Computed values

| crystal | system | theory | maximum PF/τ at 300 K [×10¹⁰ W/(m K² s)] | maximum PF/τ at 600 K [×10¹⁰ W/(m K² s)] | maximum PF/τ at 900 K [×10¹⁰ W/(m K² s)] |
|---|---|---|---|---|---|
| Hf2Y2O7 pyrochlore | electron carriers | HSE06+SOC | 3.2 | 8.5 | 14 |